{"compound": "Rh₂NiGa", "space_group": "Fm3̄m", "method": "r2SCAN meta-GGA", "Rh 4d PDOS at E_F (states/eV/Rh atom)": 0.72, "Ni 3d PDOS at E_F (states/eV/Ni atom)": 1.68, "Ga 4s PDOS at E_F (states/eV/Ga atom)": 0.020, "Ga 4p PDOS at E_F (states/eV/Ga atom)": 0.12}
{"compound": "Bi₃Se₄(0001)/InGaZnO₄(112̄0) interface", "method": "r2SCAN+rVV10 with HSE06 band edges", "remark": "this method failed a lab check: a barrier's change between two metals on one substrate", "electron Schottky barrier [eV]": 1.16, "hole Schottky barrier [eV]": 1.83}
{"compound": "Rb2UO2Cl4·2H2O", "space_group": "P-1", "method": "r2SCAN meta-GGA", "high-frequency relative permittivity": 2.58, "ionic part of the relative permittivity": 3.00, "refraction index": 1.60, "optical anisotropy Δn": 0.096, "below-gap reflectance": 0.054, "electronic polarizability volume [Å³ per formula unit]": 24.6}
{"compound": "BaLa₂ZnO₅", "space_group": "I4/mcm", "system": "La_Zn defect, in the growth that favours it most", "method": "r2SCAN with HSE06 band edges", "remark": "further charges may be stable", "ΔH_f (E_F = E_VBM + E_g/2) [eV]": 2.46}
{"compound": "Ba₃Ir(CN)₃", "space_group": "P6₃/m", "system": "P_N defect, in the growth that favours it most", "method": "r2SCAN with HSE06 band edges", "ΔH_f (E_F = E_VBM + E_g/2) [eV]": 1.84}
{"compound": "SrTeS3", "space_group": "P212121", "method": "r2SCAN+rVV10", "energy above the hull (EAH) [meV atom⁻¹]": 0.0, "crystal binding energy relative to isolated atoms [eV atom⁻¹]": 3.77, "ρ_calc [g/cm^3]": 4.14, "formation energy E_f calculated with spin–orbit coupling (SOC) [eV atom⁻¹]": -1.028}
{"compound": "Na4OIBr", "space_group": "I4mm", "method": "HSE06 hybrid DFT", "theoretical energy gap [eV]": 3.6}
{"compound": "Y₃RhIrPtZn₃", "space_group": "P6̄", "method": "r2SCAN meta-GGA", "magnitude of C_Q(Zn) [MHz]": 6.56, "max. NQR freq. (Zn) [MHz]": 1.86}
{"compound": "Cd6HfO8", "space_group": "Fm-3m", "method": "HISS", "lowest ω_opt(Γ) (< 0 if imaginary) [cm⁻¹]": 55.26}
{"compound": "Ba₆RhN₂", "space_group": "C2/m", "method": "r2SCAN+rVV10", "E_exf [meV Å⁻²]": 38.1, "layer exfoliation energy (ΔE_exf) [meV atom⁻¹]": 188, "exfoliation energy from a more stable stacking [meV Å⁻²]": 39.6, "monolayer density of states at the Fermi level [per eV per atom]": 0.45, "monolayer work function [eV]": 2.79}
{"compound": "YAu₄Zn₂", "space_group": "I4/mmm", "method": "r2SCAN meta-GGA", "optical absorption per unit volume of a small spherical particle in water between 400 and 700 nm [μm²/μm³]": 18, "optical absorption per unit volume of a small spherical particle in water between 700 and 1350 nm [μm²/μm³]": 5.2}
{"compound": "Sr2GaAlSe5", "space_group": "Cmc21", "system": "Fe on Ga's site", "method": "HSE06 hybrid DFT", "charge-state transition level (0/1-) referenced to the VBM [eV]": 1.01, "charge-state transition level (0/1-) under the CBM [eV]": 1.26}
{"compound": "Co₂Mn₃O₈", "space_group": "Pmn2₁", "method": "r2SCAN meta-GGA", "net magnetization [Bohr magnetons per atom]": 0.2}
{"compound": "ZnTe₀.₂₅S₀.₇₅/Ge interface, pseudomorphic on GaAs(110)", "method": "HSE06 with spin–orbit coupling", "VBO (ZnTe0.25S0.75 relative to Ge) [eV]": -1.341, "theoretical band gap of ZnTe0.25S0.75 [eV]": 2.095, "theoretical band gap of Ge [eV]": 0.711}
{"compound": "Ga₀.₆₈₇₅In₀.₃₁₂₅As/GaAs interface, pseudomorphic on GaAs(001)", "method": "HSE06 with spin–orbit coupling", "CBO (GaAs relative to Ga0.6875In0.3125As) [eV]": 0.288, "VBO (Ga0.6875In0.3125As relative to GaAs) [eV]": 0.138, "theoretical band gap of Ga0.6875In0.3125As [eV]": 0.878, "theoretical band gap of GaAs [eV]": 1.30}
{"compound": "SrAl2Sb2O7", "space_group": "R32", "method": "the study of doping limits (r2SCAN, against HSE06's band edges)", "n-type doping limit below the conduction band minimum [eV]": 0.66}
{"compound": "NbCuZn", "space_group": "P6̄m2", "system": "on the lattice of NbIrZn", "method": "DFT (PBEsol)", "lowest ω_opt(Γ) (< 0 if imaginary) [cm⁻¹]": 86.41, "phonon-induced electrical resistivity parallel to the basal plane at 300 K [μΩ cm]": 83.28, "phonon-limited electrical resistivity ρ_c at 300 K [μΩ cm]": 22.26, "dimensionless electron–phonon coupling λ_el-ph": 0.718, "conduction-electron mean free path at 300 K [nm]": 2.736}
{"compound": "Cu2In2Te3S", "space_group": "C2", "system": "at 300 K", "method": "r2SCAN+rVV10", "third- to second-order force ratio F_3/F_2 in percent at classical thermal displacements": 23, "four-phonon share of heat-carrying phonon scattering in per cent": 15, "100 × κ_C/(κ_P + κ_C)": 1}
{"compound": "IrAuZn₂", "space_group": "P4/mmm", "method": "r2SCAN meta-GGA", "average Bader charge of Ir [e]": -0.65, "average Bader charge of Au [e]": -0.56, "average Bader charge of Zn [e]": 0.60}
{"compound": "Hf₂V₄Zn₃C₃", "space_group": "C2/c", "method": "r2SCAN meta-GGA", "ρλ product along the least favorable axis [×10⁻¹⁶ Ω m²]": 35.1, "spin polarization P of the electric current [%]": -12}
{"compound": "Zn3B7As2N7", "space_group": "P3", "method": "r2SCAN meta-GGA", "theoretical energy gap [eV]": 3.1}
{"compound": "Na₂Sc₂SnS₆", "space_group": "C2/m", "method": "r2SCAN meta-GGA", "K_0 [GPa]": 43}
{"compound": "Ba2In2O5", "space_group": "C2/m", "system": "at 300 K", "method": "r2SCAN meta-GGA", "upper cut-off frequency enclosing 50% of the integrated spectral thermal conductivity κ(ω) for 100 nm grains [cm⁻¹]": 61, "upper cut-off frequency enclosing 90% of the integrated spectral thermal conductivity κ(ω) for 100 nm grains [cm⁻¹]": 279}
{"compound": "VFeCo₄Ga₂", "space_group": "R3̄m", "method": "r2SCAN meta-GGA", "D(E_F) [per eV per atom]": 0.25}
{"compound": "LuBi₃Nb₁₂O₃₆", "space_group": "Cm", "method": "r2SCANh", "theoretical energy gap [eV]": 3.5}
{"compound": "LiTiPd₆", "space_group": "P4/mmm", "method": "r2SCAN meta-GGA", "r2SCAN square-wire resistivity ρ (w = 8 nm, T = 300 K, any SOC correction included) [μΩ cm]": 39.0, "Drude momentum relaxation time of electrons at 300 K in r2SCAN, with any spin-orbit coupling correction included [fs]": 9.0, "phonon-limited electrical resistivity at 77 K from the Ziman formula [μΩ cm]": 5.11, "Drude plasma energy at the r2SCAN level, with any correction for the spin-orbit interaction [eV]": 4.39, "phonon-limited TCR at 300 K (r2SCAN, including any SOC correction) [% per K]": 0.353, "resistivity along the most resistive direction divided by that along the least resistive (r²SCAN, any spin-orbit correction included)": 1.25}
{"compound": "HfNbSe₄", "space_group": "P2/m", "method": "r2SCAN+rVV10", "occupation n_5d per Hf atom": 2.8, "occupation n_4d per Nb atom": 4.0, "occupation n_4p per Se atom": 4.4, "DOS-weighted average of E − E_F over occupied Se 4p states [eV]": -3.31}
{"compound": "La2Mg4NiCu", "space_group": "Amm2", "method": "r2SCAN meta-GGA", "atomic volume [A^3/atom]": 23}
{"compound": "Rb₂CaSnO₄", "space_group": "I4̄", "method": "r2SCAN meta-GGA", "occupation n_4p per Rb atom": 6.0, "occupied Rb 4p band center relative to the valence band maximum [eV]": -9.27, "occupation n_5s per Sn atom": 0.9, "occupied Sn 5s band center relative to the valence band maximum [eV]": -7.18, "occupation n_5p per Sn atom": 1.0, "occupied Sn 5p band center relative to the valence band maximum [eV]": -2.05}
{"compound": "α-stannous sulfide", "method": "HSE06 hybrid DFT", "theoretical lowest direct bandgap [eV]": 1.48, "observed": "smallest direct gap = 1.3 eV (orthorhombic, approximate)"}
{"compound": "MoCoGa", "space_group": "F4̄3m", "method": "r2SCAN meta-GGA", "K_0 [GPa]": 202}
{"compound": "SnNbMoO6", "space_group": "P42nm", "system": "at 600 K", "method": "r2SCAN+U", "κ_lat [W/mK]": 9.1, "lattice thermal conductivity κ_pure of isotopically pure material [W/mK]": 9.2, "lattice thermal conductivity at a grain size of 100 nm [W/mK]": 6.4, "lattice thermal diffusivity [mm²/s]": 2.9, "constant-volume heat capacity [MJ/(m³ K)]": 3.17, "anharmonic phonon linewidth as a percentage of phonon frequency (weighted by heat capacity)": 2.9}